Simulation summary

Nb2TaSe (P4/nmm), spin-orbit: if heavy by Eliashberg theory (on r²SCAN's linear response, with PBEsol's spin-orbit correction) -> clean-limit coherence length (r2SCAN, with any SOC correction) 56 nm, r2SCAN Fermi-surface spread of the superconducting gap Δ_k, including any spin-orbit correction 106 %, electron–phonon coupling constant times mean square phonon energy (r2SCAN, including any spin–orbit correction) 211 meV²